DFT results

LiAlC₂N₄ [Pbcn] by r2SCAN -> atomic volume 10 Å^3/atom